Computed values

compound	space group	theory	result
sulvanite-type Cu3TaSe4	P-43m	r2SCAN meta-GGA	volume of the conventional unit cell (8 atoms) 181.8 Å³
monoclinic BiInO4	P2/c	r²SCANh	cell volume V (12 atoms) 154.7 Å³
rhombohedral Ti3ON	R3c	r2SCAN meta-GGA	cell volume V (hexagonal axes) 333.3 Å³; number of formula units Z 6
trigonal Nb6WC2N5	P3m1	MACE-MPA-0 (machine-learned potential)	unit cell volume 153.7 Å³; number of atoms in the cell 14; volume per atom 10.98 Å³
Tm3ScS6	C2/m	r2SCAN meta-GGA	volume of the conventional unit cell (Z = 2) 468.8 Å³
Cd4Hg2SeS5	P3m1	Stillinger-Weber (force field)	conventional cell volume (12 atoms) 304.7 Å³
tetragonal Hf2Fe2IrRhAl2	P-4m2	HSE06 hybrid DFT	cell volume (8 atoms) 115.4 Å³
orthorhombic iridium(III) oxide (Ir2O3)	Pbcn	r2SCAN meta-GGA	conventional cell volume 210.4 Å³; number of atoms in the cell 20
kotoite-type magnesium orthoborate	-	r²SCAN+D3	cell volume V (22 atoms) 201.5 Å³
orthorhombic LaNbSn2	Cmcm	r2SCAN meta-GGA	conventional cell volume 874.2 Å³; number of atoms in the cell 32; volume per atom 27.32 Å³
tetragonal LaPdBi	P-4m2	r²SCAN+rVV10	volume of the conventional unit cell (18 atoms) 493.2 Å³; volume per atom 27.40 Å³
Ba3NiN2O	P4/mmm	r2SCAN meta-GGA	cell volume V 149.9 Å³; number of atoms in the cell 7